| Compound | Space group | Case | Functional | Remark | Result |
|---|---|---|---|---|---|
| Cd2Si2As3P | C2 | - | r2SCAN | - | mean Bader charge on cadmium atoms 0.60 e; mean Bader charge on silicon atoms 1.55 e; mean Bader charge on arsenic atoms -0.98 e; mean Bader charge on phosphorus atoms -1.35 e |
| Sr9Ni2Pd19 | R-3m | - | r2SCAN+DMFT at 600 K with a fixed double counting, paramagnetic | - | paramagnetic DMFT band gap 0.0 eV; maximum root-mean-square z component of the instantaneous local moment in DMFT 1.03 Bohr magnetons; maximum persistent local moment μ<sub>loc</sub> (one Cartesian component, paramagnetic DMFT) 0.82 Bohr magnetons |
| Hf<sub>3</sub>N | P6<sub>3</sub>22, hexagonal | (11-20) surface, d<sub>slab</sub> = 5.5 Å | optPBE-vdW | doubtful: it includes the strain energy of another functional's geometry | surface energy γ 2.55 J/m2 |
| La<sub>5</sub>Pd<sub>2</sub>Au<sub>2</sub> | Cmce, orthorhombic | - | r2SCAN | - | La 5d projected DOS at the Fermi level (states/eV per La atom) 1.24; La 4f projected DOS at the Fermi level (states/eV per La atom) 0.14; Pd 4d projected DOS at the Fermi level (states/eV per Pd atom) 0.12; Au 5d projected DOS at the Fermi level (states/eV per Au atom) 0.079 |
| CaFe2O4-type CaGa<sub>2</sub>O<sub>4</sub> | - | - | r2SCAN | - | vibrational free energy at 50 K 67 meV/atom; vibrational free energy at 100 K 66 meV/atom; vibrational free energy at 200 K 59 meV/atom; vibrational free energy at 298 K 45 meV/atom; vibrational free energy at 600 K -34 meV/atom; vibrational free energy at 1000 K -194 meV/atom |
| CdNbAu2 | P4/mmm | - | optB86b-vdW | - | minimum optical phonon frequency ω<sub>min</sub> at the Γ point (imaginary modes negative) 72.62 cm-1 |
| LiPaBr<sub>6</sub> | C2/m, monoclinic | - | HSE06 | - | computed minimum direct energy gap 3.33 eV; computed fundamental gap including spin–orbit effects 3.10 eV; computed minimum direct band gap with spin-orbit coupling 3.12 eV |
| farringtonite-type Co3(PO4)2 | P21/c | at 600 K | r2SCAN+U | - | 100 × F<sub>cubic</sub>/F<sub>harmonic</sub> at classical thermal displacements 19; four-phonon percentage of the total scattering rate of heat-carrying phonons 20; 100 × κ<sub>C</sub>/(κ<sub>P</sub> + κ<sub>C</sub>) 26 |
| Cs<sub>8</sub>As<sub>2</sub>Te | Immm, orthorhombic | - | r2SCAN+rVV10 | - | electron effective mass along b 0.33 m_e; electron effective mass along a 0.40 m_e; m<sub>e</sub>*[001] 0.43 m_e |
| Ba<sub>3</sub>MgTaNbO<sub>9</sub> | P3m1, trigonal | - | r2SCAN | - | bandgap pressure coefficient α<sub>P</sub> 8.5 meV/GPa; computed hydrostatic deformation potential of the gap (dE_g/dlnV) -1.22 eV; K 144 GPa |
| Ba<sub>3</sub>NiRuOsO<sub>9</sub> | P-3m1, trigonal | - | r2SCAN | - | theoretical density 7.44 g cm⁻³; energy of cohesion 5.46 eV/atom |
| Bi<sub>4</sub>SeS<sub>5</sub> | C2/m, monoclinic | interstitial Cu atom (Cu<sub>i</sub>) | the study of a defect in HSE06 (with r2SCAN+rVV10's lattice and size correction) | - | HSE06 ionization energy of the deepest defect level, measured from the nearer band edge 0.41 eV |
| YAlSi | Cmcm, orthorhombic | - | r2SCAN | - | ρλ product along the least favorable axis 34.0 ×10⁻¹⁶ Ω m² |
| L10 PtZn | P4/mmm | - | r2SCAN | - | λ<sub>e</sub>-ph 0.16; Σλ_ν/λ for the three lowest phonon branches (ν = 1–3) 75 %; superconducting transition temperature 0.00 K; superconducting Tc from anisotropic theory 0.00 K; phonon-enhanced Sommerfeld coefficient 1.1 mJ/(K² mol of formula units); DOS at E<sub>F</sub> summed over both spin channels 0.21 per eV per atom |
| ordered Rb$_{0.5}$K$_{2.5}$P | #156 | - | r2SCAN | - | minimum optical phonon frequency ω<sub>min</sub> at the Γ point (imaginary modes negative) 51.10 cm-1 |
| ThSc<sub>2</sub> | R-3m, rhombohedral | - | r2SCAN | - | g(E<sub>F</sub>) 1.34 per eV per atom |